DFT results

| compound | space group | system | method | remark | result |
|---|---|---|---|---|---|
| CaMg₂Pt (100) surface | Pnma | 2 Mg termination above Pt | r²SCAN | - | surface energy 1.03 J/m² |
| BaNb10SiO19 | P63 | - | r²SCAN | - | energy above the hull (EAH) 0.0 meV/atom; cohesive energy E_c 6.81 eV atom⁻¹; calculated density 6.11 g/cm^3 |
| Hf₃MnN₈Sc₃ | R3̄m | - | HSE | - | calculated band gap 0.00 eV |
| N₃TiYZr (011̄2) surface | P3m1 | - | GGA-PBEsol | - | surface energy 1.35 J/m² |
| AlBaLaO₄ | P2₁2₁2₁ | - | r²SCAN, Reuss's bound at 300 K | - | bulk modulus (Reuss bound) at 300 K calculated with r²SCAN 106.7 GPa |
| Ga₃InMg₄Sr₂ | P4̄m2 | neutral point defect In_Ga (4-fold site), 30 atoms per supercell, pure elements as reference | PET-OMAD-S (machine-learned potential) | - | formation energy -0.14 eV |
| ordered CrSe₁.₅S₀.₅ | P3m1 | - | r²SCAN+rVV10 | - | principal component of the electric field gradient at the sulfur site -5.34 ×10²¹ V/m²; sulfur electric field gradient (EFG) asymmetry parameter 0.05; modulus of the sulfur nuclear quadrupole coupling e²Qq/h 8.97 MHz; highest nuclear quadrupole resonance frequency of sulfur 4.49 MHz |
| diamond cubic silicon | Fd3̄m | point defect Co_Si | r²SCAN with HSE06 band edges | - | no. of unpaired electrons for defect charge +1 0.00; no. of unpaired electrons for defect charge 0 1 |
| Al6N2P3As | P3m1 | +1% biaxial strain in the (0001) plane | LDA | - | mean atomic volume 17.1 Å³/atom |
| ZrPd4Zn5 | P4/mmm | (110) surface, 6.5 Å film | HSE | - | calculated band gap 0.00 eV |
| VWZr | Imma | - | r²SCAN | - | calculated density 10.33 g/cm^3; energy above the convex hull of competing phases 11 meV/atom; cohesive energy E_c 6.18 eV atom⁻¹; density of states at the Fermi level 1.17 per eV per atom |
| SrCu2SiS4 | I222 | - | r²SCAN | - | ΔE(VB1–VB2) 1.37 eV |
| silicon aluminum germanium oxide glass (Al/(Si+Al+Ge) = 0.28, Ge/(Si+Al+Ge) = 0.18) | - | - | r²SCAN+rVV10 | a learned potential made the glass | isochoric specific heat capacity from harmonic phonons at 500 K 0.877 J/g·K; isochoric specific heat capacity from harmonic phonons at 600 K 0.929 J/g·K |
| LaTeCl | P4/nmm | (111) surface | r²SCAN+rVV10 | - | surface energy 0.60 J/m² |
| chalcopyrite As₂MgSn (110) surface | I4̄2d | As2MgSn termination above As2MgSn, from the bulk band edges | r²SCAN+rVV10 | - | surface ionisation energy 5.34 eV |
| Al₂AuCu₂ | C2/m | - | r²SCAN | - | mean atomic volume 13.9 Å³/atom |
| Al₄SiZn | I4₁/amd | - | HSE | doubtful: it includes the strain energy of another functional's geometry | E_form 0.15 eV atom⁻¹ |
| lithium hafnate | C2/c | point defect Hf_Li, crystallographic site 4e, x/a = 0, y/b = 0.24, z/c = 0.25 | r²SCAN with HSE06 band edges | further charges may be stable | free-to-bound emission linewidth at 300 K (hole capture in charge state +1) 0.61 eV |
| BaMg2In | Cmcm | - | r²SCAN | - | E_form -0.28 eV atom⁻¹ |
| Au₄HgMgO₈ | P2/c | - | HSE | - | calculated direct gap E_g^dir 2.66 eV |
| Au₂Tb₂Zn₁₅ (101̄1) surface | R3̄m | - | r²SCAN | - | work function 4.00 eV |
| AgCr₄NiS₈ | F4̄3m | lattice parameters set to AgCr₄NiSe₈ values | r²SCAN | - | calculated band gap 0.00 eV |
| monolayer YOI stacked on monolayer ZrSe₂ | - | - | r²SCAN+rVV10 with HSE06 band edges | - | electron barrier from ZrSe₂ into YOI 2.50 eV |
| AsHgSb | P3m1 | - | HSE | - | calculated band gap 0.00 eV |
| AgAs₂In₃S₂ | P4̄m2 | - | r²SCAN | - | mean atomic volume 26.5 Å³/atom |
| Dy₂S₅Zr (100) surface | Pnma | half a plane of Zr₂S₂ termination above 2 S | r²SCAN | - | surface energy 1.04 J/m² |
| MoRh₂ | Pnma | - | r²SCAN | - | transport spin polarisation P_t (negative for minority spin) 0.00 %; lowest intraband plasma frequency over all polarization directions 3.36 eV; largest plasma energy ħω_p along any direction 4.51 eV; ρ_0λ 13.4 10⁻¹⁶ Ω m²; best-axis resistivity scaling figure of merit ρ_0 × λ 10.7 10⁻¹⁶ Ω m²; worst-axis ρλ product 16.2 10⁻¹⁶ Ω m² |
| Bi₄MnSe₇ | C2/m | - | r²SCAN+rVV10 | - | bulk modulus B_0 40 GPa |
| Fd-3m ZnGa2O4(110) on Cmc21 BaZnF4(010) | - | - | r²SCAN+rVV10 | - | ideal work of separation 0.86 J/m²; shortest interatomic distance across the interface 2.12 Å; interface dipole Δ 1.18 eV |
| potassium trivanadate | P2₁/m | - | r²SCAN | - | static dielectric constant ε_0 17.4 |
| LiN₃Si₂ | Cmc2₁ | point defect N_Si, in the growth limit that most favours this defect | r²SCAN with HSE06 band edges | - | ΔH_f (E_F = E_VBM + E_g/2) 7.72 eV |
| AgZnZr | P6̄m2 | - | r²SCAN | - | elastic tensor component C11 206 GPa; elastic tensor component C12 73.7 GPa; elastic tensor component C13 68.9 GPa; elastic tensor component C33 164 GPa; elastic tensor component C44 23.4 GPa |